{"compound": "MnF₃", "space_group": "I4/mcm, no. 140", "method": "r2SCAN+U", "cell volume (Z = 4) [Å³]": 223.0}
{"compound": "ordered Sn₀.₁₈₇₅Ge₀.₇₅Si₀.₀₆₂₅", "space_group": "R3m, no. 160", "method": "GGA-PBEsol", "cell volume (hexagonal axes, 48 atoms) [Å³]": 1192}